Calculated properties

Calculations on AgMgVF6 [Imma] with GGA-PBE yield a net spin moment of 0.2 μB per atom.